DFT results

| Crystal | Symmetry | Method | Result |
|---|---|---|---|
| orthorhombic GeNb3C3Sn | Amm2 | PET-MAD-S 1.6 (machine-learned potential) | unit cell volume (16 atoms) 273.6 Å³ |
| C14 ZrMn2 | P63/mmc | MACE-MPA-0 (machine-learned potential) | conventional cell volume 174.4 Å³; number of atoms in the cell 12 |
| orthorhombic In2Al3As3P2 | Imm2 | SevenNet-0 (machine-learned potential) | volume of the conventional unit cell 488.9 Å³; number of atoms in the cell 20; volume per atom 24.44 Å³ |
| Ni6Zn2C | Fm-3m | DFT-r2SCAN | cell volume V (Z = 4) 377.3 Å³ |
| tetragonal CuGaAlPN4 | I-4 | DFT-r2SCAN | unit cell volume (Z = 2) 162.4 Å³; volume per atom 10.15 Å³ |
| rhombohedral Ba2InBiO6 | R-3 | MACE-MPA-0 (machine-learned potential) | unit cell volume (hexagonal axes) 475.6 Å³; number of formula units Z 3 |
| tetragonal Mg3Ni2O6 | I4/mmm | DFT-PBEsol | conventional cell volume (22 atoms) 222.0 Å³ |
| rhombohedral TiTa2Nb2N5 | R3m | DFT-r2SCAN | conventional cell volume (hexagonal axes) 313.7 Å³; number of formula units Z 3; volume per atom 10.46 Å³ |